Task: estimate the HSE result for P on Ge's site next to Si on Ge's site in diamond-cubic Ge (space group Fd-3m) (remark: shallow levels aren't counted).
Answer: sole stable charge state q 1 e